Calculations on ordered TiGe<sub>0.25</sub>Si<sub>1.75</sub> in P-1 with r2SCAN meta-GGA (remark: metallic, and in good metals electrons carry most of the heat) yield an electronic thermal conductivity by Wiedemann Franz at 300 K (PBEsol) of 39 W/(m K), a bulk over shear modulus of 1.20, a longitudinal sound speed of 7.95 km/s, a transverse sound speed of 5.00 km/s, a mean sound speed of 5.50 km/s, a Debye temperature of 673 K and a minimum lattice thermal conductivity of 1.7 W/(m K).
With r2SCAN meta-GGA, we obtain for NbIr3 in P63/mmc (remark: metallic, and in good metals electrons carry most of the heat) an electronic thermal conductivity by Wiedemann Franz at 300 K of 84 W/(m K), a bulk over shear modulus of 1.69, a longitudinal sound speed of 5.68 km/s, a transverse sound speed of 3.27 km/s, a mean sound speed of 3.63 km/s, a Debye temperature of 440 K and a minimum lattice thermal conductivity of 1.1 W/(m K).
Calculations on CuAuSb<sub>2</sub> in Amm2 with r2SCAN meta-GGA (remark: metallic, and in good metals electrons carry most of the heat) yield an electronic thermal conductivity by Wiedemann Franz at 300 K of 51 W/(m K), a bulk over shear modulus of 3.18, a longitudinal sound speed of 3.25 km/s, a transverse sound speed of 1.53 km/s, a mean sound speed of 1.72 km/s, a Debye temperature of 180 K and a minimum lattice thermal conductivity of 0.43 W/(m K).
With r2SCAN meta-GGA, we obtain for Co<sub>2</sub>AlSi<sub>2</sub> in P-3m1 (T = 300 K) (remark: metallic, and in good metals electrons carry most of the heat; the lattice part leaves out scattering by electrons, so may be too high) an electronic thermal conductivity by Wiedemann Franz at 300 K of 87 W/(m K), a lattice thermal conductivity of 15 W/(m K), an isotopically pure lattice thermal conductivity of 15 W/(m K), a lattice thermal conductivity in 100 nm grains of 9.8 W/(m K), a lattice thermal diffusivity of 5.1 mm²/s, an isochoric heat capacity of 2.92 MJ/(m³ K) and a heat capacity weighted anharmonic linewidth percent of frequency of 1.1.
Calculations on ZrCuAuIn in F-43m with r2SCAN meta-GGA (remark: metallic, and in good metals electrons carry most of the heat) yield an electronic thermal conductivity by Wiedemann Franz at 300 K of 25 W/(m K), a bulk over shear modulus of 3.91, a longitudinal sound speed of 4.09 km/s, a transverse sound speed of 1.79 km/s, a mean sound speed of 2.02 km/s, a Debye temperature of 229 K and a minimum lattice thermal conductivity of 0.62 W/(m K).
With r2SCAN meta-GGA, we obtain for CaYPdAg in F-43m (remark: metallic, and in good metals electrons carry most of the heat) an electronic thermal conductivity by Wiedemann Franz at 300 K of 64 W/(m K), a bulk over shear modulus of 2.60, a longitudinal sound speed of 4.04 km/s, a transverse sound speed of 2.04 km/s, a mean sound speed of 2.28 km/s, a Debye temperature of 241 K and a minimum lattice thermal conductivity of 0.57 W/(m K).
Calculations on CuSi in Immm with r2SCAN meta-GGA (remark: metallic, and in good metals electrons carry most of the heat) yield an electronic thermal conductivity by Wiedemann Franz at 300 K of 98 W/(m K), a bulk over shear modulus of 2.19, a longitudinal sound speed of 6.04 km/s, a transverse sound speed of 3.22 km/s, a mean sound speed of 3.59 km/s, a Debye temperature of 446 K and a minimum lattice thermal conductivity of 1.2 W/(m K).
Calculations on LaMgAg<sub>2</sub> in R-3m with r2SCAN meta-GGA (remark: metallic, and in good metals electrons carry most of the heat) yield an electronic thermal conductivity by Wiedemann Franz at 300 K of 26 W/(m K), a bulk over shear modulus of 2.69, a longitudinal sound speed of 3.57 km/s, a transverse sound speed of 1.78 km/s, a mean sound speed of 2.00 km/s, a Debye temperature of 206 K and a minimum lattice thermal conductivity of 0.48 W/(m K).